{"formula": "monoclinic Zr2Ta3Ge4", "sg": "P21/c, #14", "xc": "r2SCAN+SOC", "remark": "doubtful: it includes the strain energy of another functional's geometry", "ΔE_f [eV atom⁻¹]": -0.68}
{"formula": "hexagonal K6InS4Cl", "sg": "P63mc, #186", "xc": "r2SCAN+rVV10", "ΔE_f [eV atom⁻¹]": -1.49}